At the r2SCAN meta-GGA level, ILaO4P2 in P4/mmm, No. 123 shows an average volume per atom of 15.8 Å^3/atom.

At the r2SCAN with HSE06 band edges level, GdSi2 on Si(001), with segregated Sr (remark: this method failed its lab check; 4f levels left out) shows an n-type Schottky barrier of 0.48 eV and a p-type Schottky barrier of 0.64 eV.

According to r2SCAN meta-GGA, Ag8Cu in Immm, No. 71 has a volume-specific absorption cross-section σ_abs/V of a small sphere in H₂O (400–700 nm) of 50 μm²/μm³ and a volume-specific absorption cross-section σ_abs/V of a small sphere in H₂O (700–1350 nm) of 0.40 μm²/μm³.

At the r2SCAN meta-GGA level, B2O6Rb3Sr in P-3m1, No. 164 shows a DOS at the Fermi level of 0.46 per eV per atom.